Computed values

With r2SCAN+U, we obtain for Co(VO)2(PO4)2·4H2O (P-1) (at 300 K) a lattice thermal conductivity of a polycrystal with 100 nm grains of 2.9 W/(m K) and an isochoric volumetric heat capacity of 2.41 MJ/(m³ K).